DFT results

C12H11N3 (P21)
functional: r2SCAN+rVV10
hole effective mass at 6 degrees from the direction perpendicular to the bc plane: 6.5 m_e
effective mass of holes in the b direction: 18 m_e